Calculated properties

Task: estimate the r2SCAN with HSE06 band edges result for Al on C's site in 8H-SiC (P63mc) (site 2b at 1/3 2/3 0.22) (remark: further charges may be stable).
Answer: double donor level (+2/+1) above Ev 1.06 eV, double donor level (+2/+1) below Ec 1.59 eV, donor level (+1/0) above Ev 1.20 eV and donor level (+1/0) below Ec 1.46 eV

Task: estimate the r2SCAN with HSE06 band edges result for Ni on Sn's site in RbSn2(PO4)3 (R-3) (site 6c at 0 0 0.15) (remark: further charges may be stable).
Answer: acceptor level (0/−1) above Ev 1.89 eV, acceptor level (0/−1) below Ec 3.82 eV, double acceptor level (−1/−2) above Ev 2.97 eV and double acceptor level (−1/−2) below Ec 2.73 eV

Q: What does HSE06 give for In incorporated on the Cd sublattice (InCd) in GaCdCuS3 (Cm)?
A: The donor level (+1/0) above Ev is 1.39 eV and the donor level (+1/0) below Ec is 0.02 eV.

Task: estimate the PBE0 result for a N–Si defect pair (NO–SiHf) in ferroelectric orthorhombic hafnia (remark: N_O–Si_Hf(+4) has rearranged away from the named sites).
Answer: transition level (+4/+3) above Ev 1.90 eV